crystal, symmetry, theory, result, experimental value
orthorhombic LuPt, "Pnma, orthorhombic", DFT (r2SCAN), incompressibility 121 GPa, -
NiAs-type NiBi, P63/mmc, DFT-PBEsol, ΔEf -0.05 eV per atom, "formation enthalpy = -7.7 kJ/mol (hexagonal, 298 K)"